First-principles data

amorphous Si68Ge32 oxide
functional: r2SCAN with HSE06's shift
remark: a learned potential made the glass
calculated optical band gap (Tauc): 5.871 eV
n (λ = 633 nm): 1.503

ScIn₃N₄ [Cm]
functional: Boltzmann equation in r2SCAN
proportion of the phonon thermal conductivity due to interband tunnelling at 300 K in r2SCAN: 0.14 %
r2SCAN Boltzmann-transport lattice thermal conductivity anisotropy (highest/lowest direction) at 300 K: 1.39
minimum over directions of the lattice thermal conductivity κl at 300 K from r2SCAN Boltzmann transport: 45.68 W/m·K
average frequency-normalised phonon broadening at 300 K at the r2SCAN level: 0.3 %
directionally averaged lattice thermal conductivity κL at 300 K from the r2SCAN phonon BTE: 52.30 W/m·K

CsV(SO4)2 [P-3], at 300 K
functional: r2SCAN+U
phonon thermal conductivity in the c direction inside one 100 nm grain: 0.72 W/m·K

VCoNiRh [Pmmm]
functional: r2SCAN
C11: 287 GPa
C12: 164 GPa
C13: 165 GPa
C22: 364 GPa
C23: 152 GPa
C33: 337 GPa

HfO2 [Pca21], Sr on Hf's site next to a vacancy of O
functional: PBE0
transition level ε(0/-1) measured from the VBM: 4.68 eV
transition level ε(-1/-2) measured from the VBM: 5.29 eV
transition level ε(-2/-4) measured from the VBM: 5.98 eV

Te4O9 [R-3], Te vacancy, site 18f at 0.02 0.28 0.58
functional: DD-RSH-CAM
remark: further charges may be stable
transition level ε(+3/+2) measured from the VBM: 0.95 eV
transition level ε(+3/+2) measured down from the CBM: 3.50 eV
transition level ε(+2/+1) measured from the VBM: 1.03 eV
transition level ε(+2/+1) measured down from the CBM: 3.42 eV
transition level ε(+1/0) measured from the VBM: 2.17 eV
transition level ε(+1/0) measured down from the CBM: 2.28 eV

barium trimolybdate (BaMo₃O₁₀) [P2₁/c], point defect Va_Mo⁰, Wyckoff position 4e at (0.28, 0.14, 0.6), Mo-rich limit
functional: r2SCAN
unrelaxed defect formation energy: 17.79 eV
change in total magnetization: 2 Bohr magnetons

Ta₂Si₂O₈(SO₄) [Cc]
functional: r2SCAN
Pugh's ductility index (B/G): 1.95
longitudinal elastic wave velocity (vl): 5.61 km/s
speed of sound (transverse waves): 3.10 km/s
average speed of sound: 3.45 km/s
characteristic Debye temperature Θ: 419 K
minimum lattice thermal conductivity κ_min: 1.1 W/m·K

Tb2Pd2Sn [P4/mbm], 119Sn Mössbauer spectrum
functional: r2SCAN
δIS (Sn, rel. to CaSnO₃ or SnO₂): 1.83 mm/s
nuclear quadrupole splitting of Sn: -0.74 mm/s
Sn-site Vzz: 8.88 ×10²¹ V/m²
ηQ(Sn): 0.00

clinoenstatite (magnesium metasilicate) [P2₁/c], point defect Al_Mg, 4e site at (0.25, 0.65, 0.47), most favorable growth conditions for the defect
functional: r2SCAN with HSE06 band edges
defect formation energy with EF halfway between the VBM and CBM: -0.49 eV

Bi₂Te₂S [P2₁/m], absolute temperature 300 K
functional: r2SCAN+rVV10
intragrain lattice thermal conductivity along a for a grain size of 100 nm: 1.0 W/m·K
lattice thermal conductivity along the b axis within a single 100 nm grain: 0.75 W/m·K
phonon thermal conductivity in the c direction inside one 100 nm grain: 0.34 W/m·K

HgNi7Al16O32 [Cm]
functional: r2SCAN+U
net spin moment: 0.04 Bohr magnetons per atom

Ca₂VO₃ [P-3m1]
functional: r2SCAN+U
magnitude of e²qQ/h at the V site: 1.29 MHz
highest pure quadrupole resonance frequency of vanadium: 0.276 MHz

Ni2CoAuSe8 [C2/m]
functional: PBEsol+DMFT
maximum long-time d-shell magnetic moment in the paramagnetic phase: 0.087 Bohr magnetons
maximum instantaneous local moment of a d shell: 1.341 Bohr magnetons
quasiparticle mass enhancement 1/Z: 1.119

CuInSe₂(110) with an AlAs(110) overlayer, fit 2
functional: r2SCAN+rVV10
remark: this method missed its lab check
barrier height for holes going from the film to the substrate: -0.66 eV
barrier height for electrons going from the substrate to the film: 0.99 eV

uranium borocarbide (UBC) [Cmcm], biaxially strained by +2.4% in the (001) plane
functional: PBEsol+SOC
average volume per atom: 11.9 Å³ per atom